Computed values

We ran r2SCAN+SOC on monoclinic Ca₂P₂Se₆ (P2₁/c) and found that its valence spin splitting is 0.00 meV, its valence spin splitting coefficient α is 0.00 eV Å, its conduction spin splitting is 0.00 meV and its conduction spin splitting coefficient α is 0.00 eV Å.

When monoclinic BaPt(CN)₄·4H₂O (C2/c) is calculated with r2SCAN+SOC, the valence spin splitting is 0.00 meV, the valence spin splitting coefficient α is 0.00 eV Å, the conduction spin splitting is 0.00 meV and the conduction spin splitting coefficient α is 0.00 eV Å.